Calculated properties

When La3ZnN (Pnma, no. 62) is calculated with phonons alone in PBEsol, at 300 K, the electron mean free path at room temperature is 2.5 nm.